First-principles data

Compound, Symmetry, Functional, Result
MnFe2Ga3, No. 65, PBEsol, unit cell volume 150.9 Å³; number of atoms in the cell 12
AlInP6O18, No. 1, PBE+D3, unit cell volume 321.2 Å³; number of atoms in the cell 26
RbKAu2Te2, Pmma, r2SCAN+rVV10, unit cell volume 409.9 Å³; number of atoms in the cell 12; volume per atom 34.16 Å³
MgCdSn2O6, R3, PBEsol, unit cell volume (hexagonal axes) 363.1 Å³; number of formula units Z 3
NaAlSnPbO6, No. 146, r2SCAN, "unit cell volume (hexagonal axes, Z = 3) 351.7 Å³"
K3Bi3Te2SSe3, No. 8, PBEsol, unit cell volume 751.2 Å³; number of formula units Z 2
Zn5S3Se2, No. 160, Stillinger-Weber (force field), unit cell volume (hexagonal axes) 632.7 Å³; number of atoms in the cell 30
GeSb2Se2Te2, No. 119, PBE, unit cell volume 406.8 Å³; number of atoms in the cell 14
SrNpVO6, No. 149, r2SCAN, unit cell volume 130.9 Å³; number of atoms in the cell 9
MgSnF6, No. 225, PBEsol, unit cell volume 495.6 Å³; number of formula units Z 4
Rb2MgTe2, Ibam, r2SCAN+rVV10, unit cell volume (Z = 4) 803.2 Å³
MgNiGa2, No. 225, r2SCAN, unit cell volume (Z = 4) 230.9 Å³
LuInOS, No. 67, HSE06, unit cell volume (16 atoms) 309.0 Å³
hexagonal GeSb2Te4, R-3m, r2SCAN+rVV10, "unit cell volume (hexagonal axes, 21 atoms) 650.2 Å³"
NbMo, No. 221, LDA, unit cell volume 32.14 Å³; number of formula units Z 1; volume per atom 16.07 Å³
Ni7Au2, No. 162, r2SCAN, unit cell volume (Z = 1) 110.9 Å³; volume per atom 12.32 Å³